When NaMo2Te4F (P63/mmc, #194) is calculated with r²SCAN+rVV10, the unit cell volume (16 atoms) is 385.4 Å³.

We ran HSE06 hybrid DFT on TiTa15 (Pm-3m) and found that its unit cell volume (16 atoms) is 288.7 Å³.

When Sc2Tc3Ru (P63/mmc, #194) is calculated with r2SCAN meta-GGA, the unit cell volume is 199.0 Å³ and the number of formula units Z is 2.

When Zr2VSSe5 (P3m1, #156) is calculated with rev-vdW-DF2, the unit cell volume (9 atoms) is 205.0 Å³.

We ran GGA-PBEsol on PdCu2Sn4 (R-3m, #166) and found that its unit cell volume (hexagonal axes, 21 atoms) is 420.9 Å³.

When Hf3Ir3Co3Al2In (Imm2, #44) is calculated with GGA-PBEsol, the unit cell volume is 359.3 Å³, the number of formula units Z is 2 and the volume per atom is 14.97 Å³.

We ran CHGNet 0.3.0+D3(BJ) (machine-learned potential) on fergusonite LuNbO4 and found that its unit cell volume is 284.8 Å³ and its number of formula units Z is 4.

We ran PET-OMat-S (machine-learned potential) on Zr6GaSi (P-6m2) and found that its unit cell volume is 163.3 Å³, its number of formula units Z is 1 and its volume per atom is 20.41 Å³.

We ran r²SCAN+rVV10 on TmPaS4 (P2/m) and found that its unit cell volume (6 atoms) is 157.3 Å³ and its volume per atom is 26.21 Å³.

We ran HSE06 hybrid DFT on Co6NiGe4 (P3m1, #156) (remark: doubtful) and found that its unit cell volume (Z = 1) is 138.1 Å³.

We ran r2SCAN meta-GGA on AgInP2O7 (P21/c, #14) and found that its unit cell volume (Z = 4) is 569.8 Å³.

We ran EAM (force field) on Ta8Ni3Pt (I4122, #98) and found that its unit cell volume (48 atoms) is 769.0 Å³.

We ran optB86b-vdW on Na2Ca2N (P-3m1, #164) and found that its unit cell volume is 140.3 Å³, its number of atoms in the cell is 5 and its volume per atom is 28.07 Å³.

We ran HSE06 hybrid DFT on Ga2(CO3)3 (R-3c) and found that its unit cell volume (hexagonal axes, 84 atoms) is 947.5 Å³.

We ran GGA-PBEsol on Ba2TiMoO6 (P4/mmm, #123) and found that its unit cell volume is 127.1 Å³ and its number of formula units Z is 1.

We ran r²SCAN+rVV10 on SnGe2S4Te2 (Cm, #8) and found that its unit cell volume is 426.8 Å³ and its number of atoms in the cell is 18.

When FeRuIrAl (P4mm, #99) is calculated with r2SCAN meta-GGA, the unit cell volume is 53.36 Å³ and the number of atoms in the cell is 4.

When K5NpF9 (Cmc21, #36) is calculated with r²SCAN+U, the unit cell volume (Z = 4) is 1031 Å³.

We ran GGA-PBEsol on BaNb3O6 (R3m, #160) and found that its unit cell volume (hexagonal axes) is 364.6 Å³ and its number of atoms in the cell is 30.

We ran r²SCAN+rVV10 on HfAuCuIn (F-43m, #216) and found that its unit cell volume is 280.0 Å³, its number of atoms in the cell is 16 and its volume per atom is 17.50 Å³.

When Li2ZnBr4 (I-4, #82) is calculated with r²SCANh, the unit cell volume (Z = 2) is 376.9 Å³.

When Zn2SnGeP4 (I-4, #82) is calculated with GGA-PBEsol, the unit cell volume is 336.2 Å³, the number of formula units Z is 2 and the volume per atom is 21.01 Å³.

When SrSiOSe2 (P212121, #19) is calculated with GGA-PBEsol, the unit cell volume is 457.5 Å³ and the number of formula units Z is 4.

When CaSnZnO3 (P4mm, #99) is calculated with rev-vdW-DF2, the unit cell volume is 187.2 Å³ and the number of atoms in the cell is 12.

We ran r2SCAN meta-GGA on Cs2SnGeF2Br4 (Pm, #6) and found that its unit cell volume (10 atoms) is 310.7 Å³.

We ran PET-OMAD-S (machine-learned potential) on Tl2PtCl6 (Fm-3m) and found that its unit cell volume is 905.3 Å³, its number of formula units Z is 4 and its volume per atom is 25.15 Å³.

We ran SCAN on cubic KPbCl3 and found that its unit cell volume is 177.1 Å³ and its number of formula units Z is 1.

We ran r2SCAN meta-GGA on double perovskite Ca2MgTeO6 and found that its unit cell volume is 233.4 Å³, its number of atoms in the cell is 20 and its volume per atom is 11.67 Å³.

When CoFe (P3m1, #156) is calculated with GGA-PBEsol, the unit cell volume (6 atoms) is 64.40 Å³ and the volume per atom is 10.73 Å³.

When Co2Sn3Te3 (R-3) is calculated with r2SCAN meta-GGA, the unit cell volume (hexagonal axes) is 2288 Å³, the number of formula units Z is 12 and the volume per atom is 23.83 Å³.

We ran r2SCAN meta-GGA on MnAg5 (Amm2, #38) (remark: not the ground state) and found that its unit cell volume (Z = 2) is 205.7 Å³.

When CsPr2Te2I3 (Cmcm, #63) is calculated with r2SCAN meta-GGA, the unit cell volume is 1460 Å³ and the number of atoms in the cell is 32.